compound & symmetry & theory & remark & result & lab value \\
\hline
cubic Am & Fm-3m, #225 & r2SCAN & - & energy above hull 0.0 meV/atom; cohesive energy 2.29 eV/atom; states at Fermi level 1.01 per eV per atom; unenhanced Sommerfeld coefficient 2.39 mJ/(mol K²); density 11.96 g/cm³; formation energy with spin-orbit coupling 0.010 eV/atom & density = 13.65 g/cm³ (β, 293 K); Am (P63/mmc): cohesive energy = 284 kJ/mol (enthalpy of atomisation), Sommerfeld coefficient = 3 mJ/(mol K²) (approximate) \\
tetragonal BaEuF4 & I41/amd, #141 & r2SCAN, quasi-harmonic to first order, at constant pressure, with the electrons' part, if any & - & heat capacity at constant pressure at 300 K by r2SCAN 142.8 J/(mol K) & - \\
hexagonal CaNi & P63/mmc, #194 & r2SCAN+rVV10 & - & energy above hull 7 meV/atom; cohesive energy 3.65 eV/atom; states at Fermi level 0.67 per eV per atom; unenhanced Sommerfeld coefficient 3.14 mJ/(mol K²); density 3.37 g/cm³ & - \\
tetragonal Zr5SnGe2 & I4/mcm, #140 & r2SCAN & - & energy above hull 27 meV/atom; cohesive energy 5.70 eV/atom; states at Fermi level 0.88 per eV per atom; unenhanced Sommerfeld coefficient 16.56 mJ/(mol K²); density 7.20 g/cm³; formation energy with spin-orbit coupling -0.769 eV/atom & - \\
LuCuSn & P63/mmc & r2SCAN & - & energy above hull 90 meV/atom; cohesive energy 4.36 eV/atom; states at Fermi level 0.31 per eV per atom; unenhanced Sommerfeld coefficient 2.16 mJ/(mol K²); density 9.64 g/cm³; formation energy with spin-orbit coupling -0.527 eV/atom & - \\
tetragonal Ag2ZnIn & P4/mmm, #123 & r2SCAN & - & energy above hull 53 meV/atom; cohesive energy 2.41 eV/atom; states at Fermi level 0.21 per eV per atom; unenhanced Sommerfeld coefficient 1.96 mJ/(mol K²); density 9.22 g/cm³ & - \\
orthorhombic TiSi3O8 & Cmmm, #65 & r2SCAN & - & lowest optical phonon at the zone centre (negative if imaginary) 170.0 cm⁻¹; mean linear thermal expansion coefficient at 300 K 4.375 10⁻⁶/K; mean Grüneisen parameter at 300 K 1.246; heat capacity at constant pressure at 300 K 182.5 J/(mol K); entropy at 298.15 K 118.36 J/(mol K) & - \\
tetragonal Ag2Zn2Ga & P4/mbm, #127 & r2SCAN & - & energy above hull 119 meV/atom; cohesive energy 2.23 eV/atom; states at Fermi level 0.25 per eV per atom; unenhanced Sommerfeld coefficient 2.90 mJ/(mol K²); density 8.11 g/cm³ & - \\
tetragonal LuFeSi & I4/mmm, #139 & PBEsol+DMFT & - & electronic heat capacity coefficient γ 7.089 mJ/(mol K²) & - \\
Ba3RuN3 & P63/m & r2SCAN & - & energy above hull 0.0 meV/atom; cohesive energy 4.50 eV/atom; states at Fermi level 0.15 per eV per atom; unenhanced Sommerfeld coefficient 2.45 mJ/(mol K²); density 5.66 g/cm³ & - \\
tetragonal RuAl2 & P4/mmm, #123 & PBEsol+DMFT & - & electronic heat capacity coefficient γ 2.706 mJ/(mol K²) & - \\
a-Fe72B28 & - & r2SCAN & a learned potential made the glass & vibrational entropy at 300 K 2.75 k_B per atom; zero-point energy 54.3 meV/atom & - \\
tetragonal AgLaF4 & P4/mmm, #123 & r2SCAN & - & lowest optical phonon at the zone centre (negative if imaginary) 79.95 cm⁻¹; mean linear thermal expansion coefficient at 300 K 19.23 10⁻⁶/K; thermal expansion coefficient across the c axis at 300 K 14.81 10⁻⁶/K; thermal expansion coefficient along the c axis at 300 K 28.09 10⁻⁶/K; mean Grüneisen parameter at 300 K 1.774; heat capacity at constant pressure at 300 K 141.24 J/(mol K) & - \\
rhombohedral LaRhH6 & R-3m, #166 & r2SCAN & - & lowest optical phonon at the zone centre (negative if imaginary) 79.11 cm⁻¹; mean linear thermal expansion coefficient at 300 K 11.12 10⁻⁶/K; thermal expansion coefficient across the c axis at 300 K 14.97 10⁻⁶/K; thermal expansion coefficient along the c axis at 300 K 3.419 10⁻⁶/K; mean Grüneisen parameter at 300 K 1.149; heat capacity at constant pressure at 300 K 91.20 J/(mol K) & - \\
Ca3Pd3Tl2Pb & Amm2 & r2SCAN & - & energy above hull 3 meV/atom; cohesive energy 3.48 eV/atom; states at Fermi level 0.41 per eV per atom; unenhanced Sommerfeld coefficient 8.73 mJ/(mol K²); density 8.40 g/cm³; formation energy with spin-orbit coupling -0.655 eV/atom & - \\
tetragonal Mg3Ag7In2 & I4/mmm, #139 & r2SCAN & - & energy above hull 1 meV/atom; cohesive energy 2.65 eV/atom; states at Fermi level 0.25 per eV per atom; unenhanced Sommerfeld coefficient 7.0 mJ/(mol K²); density 7.98 g/cm³ & - \\
2H delafossite AgAlO2 & - & r2SCAN & - & entropy at 298.15 K 70.44 J/(mol K) & - \\
orthorhombic GaAl2P2Sb & Imm2, #44 & PBEsol & - & lowest optical phonon at the zone centre (negative if imaginary) 67.06 cm⁻¹; mean linear thermal expansion coefficient at 300 K 3.393 10⁻⁶/K; mean Grüneisen parameter at 300 K 0.466; heat capacity at constant pressure at 300 K 131.46 J/(mol K); entropy at 298.15 K 165.36 J/(mol K) & - \\
tetragonal ScCo2B2 & I4/mmm, #139 & r2SCAN & - & energy above hull 0.0 meV/atom; cohesive energy 5.73 eV/atom; states at Fermi level 0.36 per eV per atom; unenhanced Sommerfeld coefficient 4.25 mJ/(mol K²); density 6.07 g/cm³ & - \\
tetragonal Hf2AuAl2 & P4/mbm, #127 & r2SCAN & - & energy above hull 14 meV/atom; cohesive energy 5.22 eV/atom; states at Fermi level 0.24 per eV per atom; unenhanced Sommerfeld coefficient 2.85 mJ/(mol K²); density 11.07 g/cm³; formation energy with spin-orbit coupling -0.574 eV/atom & - \\
orthorhombic Sc2ZrRu3Si3 & Amm2, #38 & r2SCAN & - & energy above hull 2 meV/atom; cohesive energy 6.16 eV/atom; states at Fermi level 0.28 per eV per atom; unenhanced Sommerfeld coefficient 5.85 mJ/(mol K²); density 6.75 g/cm³ & - \\
orthorhombic Sr2PtSn3 & Fmmm, #69 & r2SCAN & - & energy above hull 53 meV/atom; cohesive energy 3.93 eV/atom; states at Fermi level 0.40 per eV per atom; unenhanced Sommerfeld coefficient 5.64 mJ/(mol K²); density 6.71 g/cm³; formation energy with spin-orbit coupling -0.740 eV/atom & - \\
hexagonal IrPtZn4Ge2 & P-6m2, #187 & r2SCAN & - & energy above hull 54 meV/atom; cohesive energy 3.59 eV/atom; states at Fermi level 0.17 per eV per atom; unenhanced Sommerfeld coefficient 3.12 mJ/(mol K²); density 10.56 g/cm³; formation energy with spin-orbit coupling -0.275 eV/atom & - \\
tetragonal Cu2AlBS4 & I-4, #82 & r2SCAN, harmonic, at constant volume & - & harmonic heat capacity at 298 K by r2SCAN 164.0 J/(mol K) & - \\
non-crystalline 41.2In2O3–26.9Ga2O3–20.2MgO–11.8ZnO (mol%) & - & r2SCAN+rVV10 & a learned potential made the glass & vibrational entropy at 300 K 2.51 k_B per atom; zero-point energy 64.5 meV/atom & - \\
monoclinic ZnV2Se4 & C2/m, #12 & PBEsol+DMFT & - & electronic heat capacity coefficient γ 25.907 mJ/(mol K²) & - \\
CaNi2Al2 & Fmmm & PBEsol+DMFT & - & electronic heat capacity coefficient γ 7.235 mJ/(mol K²) & - \\
orthorhombic Nb2AsP & Imm2, #44 & r2SCAN & - & energy above hull 8 meV/atom; cohesive energy 5.72 eV/atom; states at Fermi level 0.10 per eV per atom; unenhanced Sommerfeld coefficient 0.96 mJ/(mol K²); density 7.22 g/cm³ & - \\
orthorhombic TaWSiP & Imm2, #44 & a learned potential, harmonic, on a structure that the potential relaxed and DFT didn't & - & ratio of the lowest phonon gap's upper edge to its lower (1 if there is no gap) by a learned potential 1.62; zero-point energy by a learned potential 48.6 meV per atom; vibrational entropy at 298 K by a learned potential 98.0 J/(mol K) & - \\
α-Al2O3 & R-3c, #167 & a learned potential, quasi-harmonic to first order, at constant pressure, without any electrons' part, on a structure that the potential relaxed and DFT didn't & - & heat capacity at constant pressure at 300 K by a learned potential 78.5 J/(mol K) & heat capacity = 79.04 J/(mol K) (alpha, 298.15 K) \\
Ba3Zn2As2P2 & C2/m & r2SCAN+rVV10 & - & energy above hull 27 meV/atom; cohesive energy 3.62 eV/atom; states at Fermi level 0.09 per eV per atom; unenhanced Sommerfeld coefficient 1.98 mJ/(mol K²); density 5.23 g/cm³ & - \\
monoclinic CrAsTe4 & P2/m, #10 & r2SCAN+rVV10 & - & energy above hull 53 meV/atom; cohesive energy 2.95 eV/atom; states at Fermi level 0.35 per eV per atom; unenhanced Sommerfeld coefficient 5.04 mJ/(mol K²); density 6.55 g/cm³; formation energy with spin-orbit coupling -0.152 eV/atom & - \\